r2SCAN + spin-orbit coupling gives C6H16GeI2P2 (space group P-1) a SOC-induced valence-band spin splitting of 0.00 meV, a linear-in-k valence-band spin-splitting parameter of 0.00 eV Å, a SOC-induced conduction-band spin splitting of 0.00 meV and a k-linear conduction-band spin-splitting coefficient of 0.00 eV Å. DFT (r2SCAN) gives MgRhSb (space group Pnma) an unscreened Drude plasma energy of 3.62 eV, a minimum principal-axis bare plasma energy ħω_p,min of 2.62 eV, a lowest plasmon energy of 16.30 eV, a solar absorptance at zero transmittance of 49 %, a T_vis of a 10 nm film of 35 % and a bandwidth of hyperbolic dispersion of 0.00 eV. r2SCAN+U gives Cl5K2U (space group Pnma) a valence-band separation Ev1 − Ev2 within the VBM spin channel of 0.00 eV and an energy offset to the valence-band maximum of the other spin channel of 2.93 eV. vdW-DF2 predicts that Ga4P3Sb (space group P63mc) has a ΔH_mix relative to GaP (P63mc) and GaSb (P63mc) of 45.30 meV atom⁻¹. r2SCAN+U gives FrNiAlF6 (space group Imma) (at 300 K) a lattice thermal conductivity κL in the a direction of 2.9 W m-1 K-1, a phonon thermal conductivity along b of 1.9 W m-1 K-1 and a c-axis lattice thermal conductivity of 1.9 W m-1 K-1. hybrid DFT (HSE06) gives AsVZr (space group Fmmm) a computed electronic band gap of 0.0 eV. hybrid DFT (HSE06) gives Rb2SnTe3 (space group P-1) a computed electronic band gap of 1.8 eV. r2SCAN+rVV10 predicts that BaI8Rb6 (space group Fm-3m) has a distance between the nearest barium and iodine atoms of 3.44 Å and a distance between the nearest rubidium and iodine atoms of 3.65 Å. r2SCAN+U gives Br8Li6Ni (space group Fm-3m) a Bader partial charge averaged over Li sites of 0.91 e, a Bader partial charge averaged over Ni sites of 1.03 e and a Bader partial charge averaged over Br sites of -0.81 e. DFT (r2SCAN) gives H4Mg2Os (space group Cmcm) a distance between the nearest osmium and hydrogen atoms of 1.67 Å and a distance between the nearest magnesium and hydrogen atoms of 2.08 Å. DFT (r2SCAN) predicts that B2Ni8PtSi4 (space group I-42m) has a plasma frequency ωp of 2.81 eV, a root-mean-square Fermi velocity of 3.06 ×10⁵ m/s, a ρ·λ of 20.7 ×10⁻¹⁶ Ω m², a smallest principal plasma frequency of 1.78 eV, a largest intraband plasma frequency of 4.16 eV and a ρ0λ along the best axis of 9.70 ×10⁻¹⁶ Ω m². Boltzmann equation in r2SCAN predicts that wollastonite (CaSiO3) (space group P-1) has an off-diagonal share of the lattice thermal conductivity at room temperature from r2SCAN Boltzmann transport of 13.11 %, a ratio of maximum to minimum directional lattice thermal conductivity at room temperature from the Boltzmann transport equation with the r2SCAN functional of 1.67, a lowest directional κL at room temperature (r2SCAN, phonon BTE) of 3.43 W m-1 K-1, a mean relative phonon linewidth at room temperature (r2SCAN) of 2.0 % and a Tr(κL)/3 at room temperature from DFT (r2SCAN) and the Boltzmann transport equation of 4.62 W m-1 K-1. In experiments on it, the thermal conductivity is 4.03 W/(m K) (wollastonite, polycrystal, 298 K, average over crystal orientations). DFT (r2SCAN) predicts that SiZnZr2 (space group P21/m) has a mean Bader basin volume V_Bader of Zr of 15.9 Å³, a mean Bader basin volume V_Bader of Zn of 19.4 Å³ and a mean Bader basin volume V_Bader of Si of 22.4 Å³. r2SCAN+rVV10 gives C6H8CuIN2 (space group P21/c) a splitting of the top two valence bands of 0.00 eV. DFT (r2SCAN) gives Co4Hf3In3Pd2 (space group I4/mmm) a max. atomic moment of 1.44 Bohr magnetons, a μ_0M_s of 0.00 T, a modulus of the electron spin polarization P(EF) of 0.00 % and an E(lowest non-FM order) − E(FM) of -15 meV per magnetic atom. hybrid DFT (HSE06) predicts that InGeSe3 (space group P-31m) has a computed lowest direct bandgap of 1.84 eV and a computed Eg (with SOC) of 1.39 eV.